Simulation summary

Within r²SCAN+rVV10, KNdSiS4 (P2_1, monoclinic) is found to have a cell volume V (14 atoms) of 349.6 Å³.
Ca3SrO4 (Cmmm, orthorhombic) was studied in r2SCAN, where its cell volume V equals 236.0 Å³ and its number of atoms in the cell equals 16.
MgLu3O (Pm-3m) was studied in MACE-MPA-0 (machine-learned potential), where its unit cell volume (Z = 1) equals 107.5 Å³.
Within r2SCAN, BaIn6Ge2 (P4/mmm, tetragonal) is found to have a unit cell volume (Z = 1) of 241.7 Å³ and a volume per atom of 26.85 Å³.
zinc(II) oxide (ZnO) (F-43m, cubic) was studied in BLYP, where its cell volume V (Z = 4) equals 101.4 Å³.
Within r2SCAN, SrCaO2 (Pnma, orthorhombic) is found to have a conventional cell volume of 252.6 Å³ and a number of formula units Z of 4.
C4H6N6S3 (C2/c, monoclinic) was studied in r²SCAN+D3(BJ), where its cell volume (Z = 4) equals 890.2 Å³.
LiAgCO3 (Pm, monoclinic) was studied in PBE, where its conventional cell volume equals 151.2 Å³, its number of formula units Z equals 2 and its volume per atom equals 12.60 Å³.
Within optB88-vdW, AcScTeO6 (P312, trigonal) is found to have a unit cell volume of 134.4 Å³ and a number of formula units Z of 1.
Within MACE-MPA-0 (machine-learned potential), BaSr2Sn3O9 (P4/mmm, tetragonal) is found to have a unit cell volume of 212.0 Å³ and a number of formula units Z of 1.
Within PBEsol, KScO2 (R3m, rhombohedral) is found to have a unit-cell volume (hexagonal axes) of 162.8 Å³ and a number of atoms in the cell of 12.
Within r²SCAN+rVV10, VO(PO4) (P4/n) is found to have a cell volume of 157.6 Å³ and a number of atoms in the cell of 14.
Within optB88-vdW, TaTe4 (P4/mcc) is found to have a unit cell volume of 310.7 Å³ and a number of formula units Z of 2.
HgZn3S3Te (P3m1) was studied in PBEsol, where its unit cell volume equals 182.4 Å³ and its number of formula units Z equals 1.
Y3ScSb3Te (Amm2, orthorhombic) was studied in PBEsol, where its cell volume equals 441.0 Å³, its number of formula units Z equals 2 and its volume per atom equals 27.56 Å³.
Pd3NiSi4 (R3, rhombohedral) was studied in PBE, where its volume of the conventional unit cell (hexagonal axes) equals 334.3 Å³ and its number of formula units Z equals 3.
VTaC2 (P-6m2, hexagonal) was studied in r2SCAN, where its unit-cell volume (4 atoms) equals 40.29 Å³.
CdSb2 (P4_32_12, tetragonal) was studied in HSE12+SOC, where its cell volume V equals 857.8 Å³ and its number of formula units Z equals 8.
Within r2SCAN, Ti2Fe3Pt4 (C2/m, monoclinic) is found to have a unit cell volume of 257.8 Å³, a number of formula units Z of 2 and a volume per atom of 14.32 Å³.
HfZr3N4 (Pm-3m) was studied in PBE, where its unit cell volume (8 atoms) equals 96.50 Å³ and its volume per atom equals 12.06 Å³.
Within CHGNet 0.3.0 (machine-learned potential), In2AlAs2Sb (Imm2, orthorhombic) is found to have a cell volume V of 354.4 Å³ and a number of formula units Z of 2.
PbBiOsO6 (P-31c) was studied in r2SCAN, where its cell volume equals 269.5 Å³ and its number of atoms in the cell equals 18.
Within r2SCAN, LiSc2SbO6 (R3) is found to have a unit-cell volume (hexagonal axes, Z = 3) of 337.8 Å³.
Within PET-OMAD-S (machine-learned potential), InBAl2P4 (Pmm2, orthorhombic) is found to have a unit cell volume of 150.9 Å³ and a number of atoms in the cell of 8.
Within EAM (force field), PdAg (Fd-3m) is found to have a unit cell volume of 502.0 Å³ and a number of formula units Z of 16.
CaTiO2Se (P4/mmm) was studied in PBE, where its volume of the conventional unit cell equals 80.80 Å³ and its number of atoms in the cell equals 5.
Within r2SCAN, CaLaAl2 (Amm2) is found to have a unit cell volume (8 atoms) of 234.8 Å³.
In2GaAlTe4 (C2, monoclinic) was studied in PET-MAD-S 1.6 (machine-learned potential), where its unit-cell volume (16 atoms) equals 538.3 Å³.
Within Stillinger-Weber (force field), CdZn3Te4 (P-4m2, tetragonal) is found to have a unit cell volume of 237.7 Å³, a number of atoms in the cell of 8 and a volume per atom of 29.71 Å³.
Pd2Au2Sn (I4/mmm, tetragonal) was studied in PBEsol, where its unit-cell volume equals 166.7 Å³ and its number of atoms in the cell equals 10.
Within PBEsol, MgZnGeSe2S2 (C2, monoclinic) is found to have a unit cell volume (14 atoms) of 318.5 Å³.
Within r²SCAN+U+rVV10, Cs3NiCl7 (P4/mbm, tetragonal) is found to have a cell volume (Z = 2) of 658.7 Å³ and a volume per atom of 29.94 Å³.